r2SCAN+U+rVV10 gives VSnInBr6 (P312) a nearest neighbours (V–Br) of 2.62 Å, a nearest neighbours (Sn–Br) of 2.82 Å and a nearest neighbours (In–Br) of 3.17 Å.